Calculated properties

We ran r2SCAN on Au8Sn3 (C2/m, #12) and found that its energy above the convex hull is 53 meV atom⁻¹, its E_coh is 3.40 eV per atom, its density of states at the Fermi level is 0.28 per eV per atom, its bare electronic specific heat coefficient γ is 7.2 mJ/(mol K²), its theoretical density is 14.41 g cm⁻³ and its SOC-corrected formation energy is -0.011 eV per atom.
We ran r²SCAN+U on K2UF6 (P-62m, #189) and found that its isochoric heat capacity C_V at T = 50 K is 45.0 J/(mol K), its isochoric heat capacity C_V at T = 100 K is 111.6 J/(mol K), its isochoric heat capacity C_V at T = 200 K is 178.2 J/(mol K), its isochoric heat capacity C_V at T = 298 K is 200.7 J/(mol K), its isochoric heat capacity C_V at T = 600 K is 217.8 J/(mol K) and its isochoric heat capacity C_V at T = 1000 K is 222.3 J/(mol K).